DFT results

Calculations on face-centered cubic lead with PBEsol + SOC yield a transition temperature Tc calculated with μ* set to 0.10 of 7.3 K and a transition temperature Tc calculated with μ* set to 0.16 of 5.8 K.

Calculations on iron palladium (space group P4/nmm) with r2SCAN yield a 3d orbital population per Fe atom (occupied states) of 6.6, a normalized first moment of the occupied Fe 3d projected density of states about EF of -3.38 eV, a 4d orbital population per Pd atom (occupied states) of 9.3 and a normalized first moment of the occupied Pd 4d projected density of states about EF of -3.13 eV.

With r2SCAN, we obtain for V16SiC4 (space group C2/m) a 3d orbital population per V atom (occupied states) of 3.9, a normalized first moment of the occupied V 3d projected density of states about EF of -1.86 eV, a 3p orbital population per Si atom (occupied states) of 3.1, a normalized first moment of the occupied Si 3p projected density of states about EF of -3.85 eV, a 2p orbital population per C atom (occupied states) of 3.5 and a normalized first moment of the occupied C 2p projected density of states about EF of -4.43 eV.

Calculations on RbCeZnS3 (space group Cmcm) with r2SCAN+rVV10 yield an energy above the hull (EAH) of 20 meV atom⁻¹, a crystal binding energy relative to isolated atoms of 4.40 eV atom⁻¹ and a theoretical density of 3.97 g/cm3.

Calculations on AuSi (space group Immm) (same cell size and shape as CuSi) with LDA yield a density of electronic states g(E) within roughly 0.2 eV on either side of the Fermi level of 0.186 states/eV per atom and a Fermi velocity averaged over the Fermi surface of 8.843 10⁵ m/s.

With r2SCAN, we obtain for the 119Sn Mössbauer effect in Ba3Pd2Sn4 (space group C2/m) an average Mössbauer isomer shift (IS) referenced to CaSnO3 or SnO2 of 2.02 mm/s.

With BEEF-vdW, we obtain for the (10-10) surface of La3RhNi2Sn3 (space group P-62m) (6.4 Å film) a density of electronic states g(E) within roughly 0.2 eV on either side of the Fermi level of 0.866 states/eV per atom.

With r2SCAN, we obtain for Sr2PdO4 (space group Pbam) a hole mass along the b-axis of 1.5 mₑ, a hole mass parallel to the c-axis of 2.3 mₑ and an effective hole mass parallel to a of 3.0 mₑ.

With SCAN, we obtain for ordered Hf0.5Ti0.5NiGe2 (space group P4mm) (10 GPa) a density of electronic states g(E) within roughly 0.2 eV on either side of the Fermi level of 0.621 states/eV per atom.

With r2SCAN+rVV10 shifted to the HSE06 gap, we obtain for Na3HoCl6 (space group P21/c) a n∞ of 1.68, an electronic dielectric constant of 2.81, a refractive index at 589 nm of 1.70, a birefringence in the long-wavelength limit of 0.007, an optical birefringence at 589 nm of 0.008 and an Abbe no. of 44.

With WC, we obtain for the (010) surface plane of BaFeN3 (space group C2/m) (slab thickness = 4.4 Å) an electron work function of 2.00 eV.

With MACE-MPA-0 (machine-learned potential), we obtain for ordered CsSrP0.5As0.5 (space group P4mm) a Hill shear modulus of 7.67 GPa, a Young's modulus (Voigt–Reuss–Hill average) of 20.06 GPa, an elastic modulus C11 of 34.76 GPa, an elastic modulus C12 of 5.89 GPa, an elastic modulus C13 of 13.36 GPa and an elastic modulus C33 of 22.36 GPa.

With r2SCAN, we obtain for CoMn2Ti2S8 (space group C2/m) a distance between the nearest titanium and sulfur atoms of 2.35 Å, a distance between the nearest manganese and sulfur atoms of 2.37 Å and a distance between the nearest cobalt and sulfur atoms of 2.41 Å.

Calculations on Cd3HgZn3S7 (space group R3m) with PET-OMat-S (machine-learned potential) yield a ΔHf of -0.61 eV atom⁻¹.

Calculations on CaYIr (space group C2/m) with r2SCAN yield a mean ε2 over 800–2500 nm (interband only, no Drude term) of 23.

With r2SCAN+rVV10, we obtain for Ba3LaBiS6 (space group R-3c) (at 300 K) a median mean free path of heat-carrying phonons of 22 nm, a κ-weighted median phonon speed of 2.1 km s⁻¹ and a median phonon scattering time for heat-carrying modes of 9.9 ps.

With r2SCAN+DMFT at 600 K with a fixed double counting, we obtain for LiNbMnAl (space group F-43m) (double counting: fixed, bands: r2scan, kelvin: 600) a share of the density of states projected onto magnetic ions at the poorer gap edge in dynamical mean-field theory (0 if there is no gap or a wide band sets it) of 0.00 %.

Calculations on Y3NiAl3Sn2 (space group P-62m) with r2SCAN yield a Fermi-level DOS including spin-orbit effects of 0.53 per eV per atom.

With r2SCAN, we obtain for Na5GaGe2 (space group P21/m) a bulk elastic modulus of 22 GPa.

Calculations on CoZnSn (space group Ama2) with MACE-MPA-0 (machine-learned potential) (remark: without LO-TO splitting) yield a highest optical phonon frequency at Γ of 255 cm-1.

Calculations on ScAgSn (space group F-43m) with r2SCAN yield a rigidity modulus of 41 GPa and an E of 105 GPa.

Calculations on TiFe2Pt9 (space group P4/mmm) with r2SCAN yield a net spin moment of 0.00 μB/atom.

With SCAN, we obtain for HfFe6Ge6 (space group P6/mmm) (-1.6% biaxial strain in the (10-10) plane) a computed band gap of 0.00 eV.

Calculations on iridium ditelluride (space group C2/m) with PBEsol + SOC yield a transition temperature Tc calculated with μ* set to 0.10 of 0.00 K and a transition temperature Tc calculated with μ* set to 0.16 of 0.00 K.

With r2SCAN, we obtain for IrBiP (space group P21/c) (at a temperature of 300 K) a median mean free path of heat-carrying phonons of 130 nm, a κ-weighted median phonon speed of 2.3 km s⁻¹ and a median phonon scattering time for heat-carrying modes of 59 ps.

With r2SCAN, we obtain for Ba3Au2Ga4 (space group C2/m) a volume of 28.7 Å³/atom.

With r2SCAN with HSE06 band edges, we obtain for molybdenum on the antimony site in cesium hexafluoroantimonate (space group R-3) (Δμ at the growth limit of lowest defect ΔHf) a formation energy (EF = Eg/2) of -0.03 eV.

Calculations on a neutral vacant aluminum site (site 1 of 3) in TiRh6Al5 (space group Cmmm) (cell size N_atoms = 36) with r2SCAN yield a mean outward displacement of first-shell atoms from the defect site of 0.001 Å and a greatest distance moved by any host atom of 0.056 Å.

Calculations on AlY2Sc (space group P4/mmm) with PBEsol yield a computed band gap of 0.00 eV.

Calculations on bismuth on the arsenic site (site 2 of 2) in orpiment (arsenic trisulfide) (sublattice concentration 1/16) with HSE06+D3(BJ) (remark: doubtful: it includes the strain energy of another functional's geometry) yield a substitutional energy of -0.26 eV.

Calculations on Sc5Rh4Ag (space group P4/mmm) with r2SCAN yield a bare plasma frequency ωpl of 4.17 eV, a Fermi-surface rms average of vF of 5.51 ×10⁵ m/s, a ρλ of 16.8 ×10⁻¹⁶ Ω m², a minimum plasma frequency of 4.09 eV, a maximum plasma energy ħω_p of 4.32 eV and an electrical resistivity times electron mean free path (ρ·λ) for transport along the best axis of 16.7 ×10⁻¹⁶ Ω m².

Calculations on La2CuGaAl6 (space group P4mm) with r2SCAN yield a bulk elastic modulus of 81 GPa.